DFT results

Within r²SCAN, Ca9Ge3N2 (P-3m1) is found to have an electron count per formula unit in the interstitial region of 0.50. Within r²SCAN, La6Mg23Ir intermetallic (Fm-3m) is found to have an electron count per formula unit in the interstitial region of 1.07. Within r²SCAN, Sc5Pd3 (P63/mcm) is found to have an electron count per formula unit in the interstitial region of 0.26. Ba4Pd (I4/mmm) was studied in r²SCAN+rVV10, where its electron count per formula unit in the interstitial region equals 0.13. Y2NiAl7 intermetallic (I41md) was studied in r²SCAN, where its electron count per formula unit in the interstitial region equals 0.67. Within r²SCAN, Ba6Sr3Pt intermetallic (Cmcm) is found to have an electron count per formula unit in the interstitial region of 0.03. Within r²SCAN, Ba6Pt2S (barium platinum sulfide) (R-3) is found to have an electron count per formula unit in the interstitial region of 0.12. Na5NpO4 (C2/m) was studied in r²SCAN+U, where its electron count per formula unit in the interstitial region equals 0.33. Within r²SCAN+rVV10, Sr6SbS4 (Cmcm) is found to have an electron count per formula unit in the interstitial region of 0.32. Y3Sc2 intermetallic (R-3m) was studied in r²SCAN, where its electron count per formula unit in the interstitial region equals 0.41.